At the r2SCAN level, the (11$\bar{2}$6) surface of LiTaF$_6$ (lithium hexafluorotantalate) in R$\bar{3}$, no. 148 (outermost layer F, subsurface 2 F) shows a filled surface states above valence top of 0.48 eV and a tensile surface stress averaged over directions of 0.1 N/m.
At the r²SCAN+rVV10 level, a Ba$_2$Se$_4$Ti(001) slab in P2$_1$/m, no. 11 (outermost layer Ba, subsurface Se) shows a filled surface states above valence top of 0.13 eV and a tensile surface stress averaged over directions of 0.3 N/m.
At the r²SCAN+U level, a Rh2O3(II)-type diiron trioxide(101) slab in Pbcn, no. 60 (outermost layer O, subsurface Fe) shows a filled surface states above valence top of 0.17 eV and a tensile surface stress averaged over directions of -1.8 N/m.